Al3Pd2IrHf3 (space group P-62m)
functional: r2SCAN meta-GGA
mean Bader basin volume (Hf): 14.2 Å³
mean Bader basin volume (Ir): 32.7 Å³
mean Bader basin volume (Pd): 27.2 Å³
mean Bader basin volume (Al): 8.6 Å³

wurtzite AlN, Hf_Al–Ti_Al pair
functional: r2SCAN meta-GGA
lowest energy found relative to the nearest pair (charge +2, 4.37 Å apart): -0.13 eV